r2SCAN with HSE06 band edges run on La2MgPtO6 (space group P21/c), Mg on Pt's site (remark: further charges may be stable) finished: transition level ε(2−/1−) measured from the VBM = 0.61 eV, transition level ε(2−/1−) measured down from the CBM = 3.29 eV
r2SCAN with HSE06 band edges run on ZnAl₁₀O₁₆ (space group R3m), hydrogen at an interstitial site (Hᵢ) (remark: further charges may be stable) finished: transition level ε(1−/1+) measured from the VBM = 4.97 eV, transition level ε(1−/1+) measured down from the CBM = 1.43 eV
HSE06 run on Ca₅Al₂Sb₆ (space group Pbam), hydrogen at an interstitial site (Hᵢ) finished: transition level ε(1−/1+) measured from the VBM = 0.17 eV, transition level ε(1−/1+) measured down from the CBM = 0.46 eV
r2SCAN+rVV10 with HSE06 band edges run on Sb2Te2S (space group R-3m), interstitial S finished: transition level ε(0/2+) measured from the VBM = 0.03 eV, transition level ε(0/2+) measured down from the CBM = 0.43 eV
r2SCAN with HSE06 band edges run on Zn2MoO4(TeO3) (space group P21), N on O's site, site 2a at 0.5 0.11 0.73 finished: transition level ε(2+/3+) measured from the VBM = 0.97 eV, transition level ε(2+/3+) measured down from the CBM = 3.83 eV, transition level ε(1+/2+) measured from the VBM = 1.32 eV, transition level ε(1+/2+) measured down from the CBM = 3.47 eV, transition level ε(0/1+) measured from the VBM = 1.45 eV, transition level ε(0/1+) measured down from the CBM = 3.35 eV
HSE06 run on double perovskite Sr₂YSbO₆, vacancy on the oxygen sublattice (V_O), site 4e at 0.19 0.02 0.27 (remark: further charges may be stable) finished: transition level ε(1+/2+) measured from the VBM = 2.82 eV, transition level ε(1+/2+) measured down from the CBM = 2.95 eV, transition level ε(0/1+) measured from the VBM = 2.83 eV, transition level ε(0/1+) measured down from the CBM = 2.94 eV
HSE06 run on tetragonal rutile tin dioxide, antimony on the tin site complexed with nitrogen on the oxygen site (Sb_Sn–N_O) (remark: N_O–Sb_Sn(+6) may not be converged; the host may rearrange around N_O–Sb_Sn(+6)) finished: transition level ε(1+/6+) measured from the VBM = 0.53 eV, transition level ε(1+/6+) measured down from the CBM = 2.31 eV
r2SCAN+rVV10 with HSE06 band edges run on InSbS3 (space group Pnma), Eu on Sb's site finished: transition level ε(1−/0) measured from the VBM = 0.99 eV, transition level ε(1−/0) measured down from the CBM = 1.14 eV
DD-RSH-CAM run on In₂O(PO₄) (space group P-1), vacancy on the oxygen sublattice (V_O), site 2i at 0.26 0.99 0.04 (remark: further charges may be stable) finished: transition level ε(0/2+) measured from the VBM = 2.49 eV, transition level ε(0/2+) measured down from the CBM = 1.82 eV
HSE06 run on cubic zirconium oxysulfide, fluorine on the sulfur site (F_S) finished: transition level ε(0/1+) measured from the VBM = 3.49 eV, transition level ε(0/1+) measured down from the CBM = 0.05 eV
HSE06 run on Dy₂OS₂ (space group P2₁/c), hydrogen at an interstitial site (Hᵢ) (remark: 4f levels left out) finished: transition level ε(1−/1+) measured from the VBM = 1.94 eV, transition level ε(1−/1+) measured down from the CBM = 1.60 eV
r2SCAN with HSE06 band edges run on rhombohedral perovskite lanthanum gallate, vacancy on the oxygen sublattice (V_O) finished: transition level ε(1+/2+) measured from the VBM = 3.38 eV, transition level ε(1+/2+) measured down from the CBM = 2.09 eV, transition level ε(0/1+) measured from the VBM = 3.44 eV, transition level ε(0/1+) measured down from the CBM = 2.03 eV, transition level ε(2−/0) measured from the VBM = 5.01 eV, transition level ε(2−/0) measured down from the CBM = 0.46 eV
DD-RSH-CAM run on BaMgBiF (space group P4/nmm), vacancy on the magnesium sublattice (V_Mg) (remark: further charges may be stable) finished: transition level ε(0/2+) measured from the VBM = 0.31 eV, transition level ε(0/2+) measured down from the CBM = 1.40 eV, transition level ε(2−/0) measured from the VBM = 0.51 eV, transition level ε(2−/0) measured down from the CBM = 1.20 eV
r2SCAN run on B1 magnesium oxide, scandium on the magnesium site complexed with fluorine on the oxygen site (Sc_Mg–F_O) (remark: at or just beyond a band edge in HSE06) finished: transition level ε(1−/0) measured from the VBM = 6.06 eV
DD-RSH-CAM run on BaSr₂O₃ (space group Immm), potassium on the barium site (K_Ba) (remark: further charges may be stable) finished: transition level ε(1−/0) measured from the VBM = 1.43 eV, transition level ε(1−/0) measured down from the CBM = 3.96 eV
r2SCAN with HSE06 band edges run on Ba₄TiN₄ (space group P-1), oxygen on the nitrogen site (O_N), site 2i at 0.46 0.18 0.13 (remark: further charges may be stable) finished: transition level ε(0/1+) measured from the VBM = 1.25 eV, transition level ε(0/1+) measured down from the CBM = 0.42 eV
PBE0 run on low quartz (silica), fluorine at an interstitial site complexed with arsenic on the silicon site (Fᵢ–As_Si) finished: transition level ε(0/1+) measured from the VBM = 0.61 eV
HSE06 run on Ca3N2 (space group R-3c), Co on Ca's site finished: transition level ε(1+/3+) measured from the VBM = 0.46 eV, transition level ε(1+/3+) measured down from the CBM = 1.25 eV, transition level ε(0/1+) measured from the VBM = 0.84 eV, transition level ε(0/1+) measured down from the CBM = 0.87 eV, transition level ε(1−/0) measured from the VBM = 1.55 eV, transition level ε(1−/0) measured down from the CBM = 0.17 eV
HSE06 run on beta-silicon nitride, indium on the silicon site (In_Si) (remark: further charges may be stable) finished: transition level ε(1−/0) measured from the VBM = 0.67 eV, transition level ε(1−/0) measured down from the CBM = 5.10 eV
DD-RSH-CAM run on Sm(IO3)3 (space group P21/c), magnesium-for-samarium substitution (remark: 4f levels left out) finished: transition level ε(1+/3+) measured from the VBM = 1.72 eV, transition level ε(1+/3+) measured down from the CBM = 4.74 eV, transition level ε(1−/1+) measured from the VBM = 2.01 eV, transition level ε(1−/1+) measured down from the CBM = 4.45 eV
DD-RSH-CAM run on BaAgScS₃ (space group Pnma), nitrogen on the sulfur site (N_S), site 4c at 0.41 0.25 0.07 finished: transition level ε(1−/1+) measured from the VBM = 0.42 eV, transition level ε(1−/1+) measured down from the CBM = 1.91 eV
r2SCAN with HSE06 band edges run on BeTe (space group F-43m), N on Te's site finished: transition level ε(1−/0) measured from the VBM = 0.13 eV, transition level ε(1−/0) measured down from the CBM = 2.57 eV
DD-RSH-CAM run on Mg₂SnS₄ (space group Pnma), lithium on the magnesium site (Li_Mg), site 4c at 0.23 0.25 0.5 finished: transition level ε(1−/1+) measured from the VBM = 1.30 eV, transition level ε(1−/1+) measured down from the CBM = 2.59 eV
r2SCAN run on beta-Ga2O3 (space group C2/m), C on O's site next to Hf on Ga's site (remark: C_O–Hf_Ga(+5) may not be converged; the host may rearrange around C_O–Hf_Ga(+3); the host may rearrange around C_O–Hf_Ga(+5)) finished: transition level ε(3+/5+) measured from the VBM = 0.90 eV